Computed values

## monoclinic HfO2 (P21/c), Sr on Hf's site next to Zr on Hf's site
PBE0 results
remark: the host may rearrange around Sr_Hf–Zr_Hf(+2); the host may rearrange around Sr_Hf–Zr_Hf(+1)
E(2+/+) - E_VBM: 0.66 eV

## ordered Mg₀.₂₅Zn₀.₇₅S (P4̄3m), Gd on the Zn site (Gd_Zn)
DFT-HSE06 results
remark: 4f levels left out
E(+/0) - E_VBM: 3.52 eV
E_CBM - E(+/0): 0.05 eV
E(0/-) - E_VBM: 3.56 eV
E_CBM - E(0/-): 0.01 eV

## YOF (Pnma), Mg on the Y site (Mg_Y)
r2SCAN with HSE06 band edges results
remark: further charges may be stable
E(0/-) - E_VBM: 1.43 eV
E_CBM - E(0/-): 5.23 eV

## GaAlN2 (I-42d), Si on Al's site
DD-RSH-CAM results
E(+/0) - E_VBM: 4.82 eV
E_CBM - E(+/0): 0.05 eV

## emplectite (BiCuS₂), H at an interstitial site (Hᵢ)
DD-RSH-CAM results
remark: further charges may be stable
E(+/-) - E_VBM: 0.99 eV
E_CBM - E(+/-): 0.48 eV

## argyrodite-type Ag₇TaS₆ (Pc), W on the Ta site (W_Ta)
r2SCAN with HSE06 band edges results
remark: further charges may be stable
E(+/0) - E_VBM: 1.24 eV
E_CBM - E(+/0): 0.45 eV

## BaAl(BO₃)F₂ (P6̄2c), O-on-F antisite (O_F)
r2SCAN with HSE06 band edges results
E(+/0) - E_VBM: 1.69 eV
E_CBM - E(+/0): 6.61 eV
E(0/-) - E_VBM: 2.91 eV
E_CBM - E(0/-): 5.39 eV

## Ca2B6O11 (P21/c), O vacancy, site 4e at 0.07 0.2 0.15
r2SCAN with HSE06 band edges results
remark: further charges may be stable
E(2+/0) - E_VBM: 3.75 eV
E_CBM - E(2+/0): 3.77 eV

## YSc₃Se₆ (P2₁/m), Br on the Se site (Br_Se), Wyck. 2e, frac. coords [0.45, 0.25, 0.11]
r2SCAN with HSE06 band edges results
E(+/0) - E_VBM: 1.14 eV
E_CBM - E(+/0): 0.03 eV

## low-temperature Ag₇PS₆ argyrodite, S vacancy defect (Vac_S), 4a site at (0.97, 0.97, 0.97)
DD-RSH-CAM results
E(2+/0) - E_VBM: 1.05 eV
E_CBM - E(2+/0): 1.23 eV

## α-quartz SiO₂, P on the Si site neighboring Ga on the Si site (P_Si–Ga_Si)
PBE0 results
E(+/0) - E_VBM: 0.86 eV

## Pb₅Ti₅O₁₄ (P1), Cl on the O site (Cl_O), 1a site at (0.42, 0.78, 0.89)
r2SCAN with HSE06 band edges results
remark: further charges may be stable
E(+/0) - E_VBM: 1.03 eV
E_CBM - E(+/0): 0.35 eV

## Cu2CdSiTe2S2 (Fmm2), In on Cd's site
DD-RSH-CAM results
E(+/0) - E_VBM: 0.81 eV
E_CBM - E(+/0): 0.50 eV
E(0/-) - E_VBM: 0.92 eV
E_CBM - E(0/-): 0.39 eV

## CuZn₃InS₅ (P1), N on the S site (N_S), 1a site at (0.37, 0.41, 0.8)
DD-RSH-CAM results
remark: further charges may be stable
E(0/-) - E_VBM: 1.46 eV
E_CBM - E(0/-): 1.43 eV

## Cd₃TeS₂ (Fdd2), In on the Cd site (In_Cd), 16b position, fractional coordinates 0.02, 0.08, 0.51
r2SCAN+rVV10 with HSE06 band edges results
E(+/0) - E_VBM: 1.65 eV
E_CBM - E(+/0): 0.02 eV

## H-type La₂Si₂O₇ (P1̄), O vacancy defect (Vac_O), atomic position 2i: 0.06, 0.98, 0.15
DFT-HSE06 results
remark: further charges may be stable
E(2+/+) - E_VBM: 2.78 eV
E_CBM - E(2+/+): 4.10 eV
E(+/0) - E_VBM: 3.41 eV
E_CBM - E(+/0): 3.47 eV
E(0/-) - E_VBM: 6.11 eV
E_CBM - E(0/-): 0.77 eV